Within r2SCAN+U, mullite-type BiMn2O5 is found to have a volume of the conventional unit cell (32 atoms) of 374.1 Å³. Within PBEsol, K2CdO2 (I4/mmm) is found to have a volume of the conventional unit cell (10 atoms) of 208.0 Å³ and a volume per atom of 20.80 Å³. ScNi6Si4 (P-6m2) was studied in r²SCAN, where its volume of the conventional unit cell (11 atoms) equals 132.3 Å³ and its volume per atom equals 12.03 Å³. InAl4N4As (I-4) was studied in PET-MAD-S 1.6 (machine-learned potential), where its volume of the conventional unit cell equals 265.2 Å³, its number of atoms in the cell equals 20 and its volume per atom equals 13.26 Å³.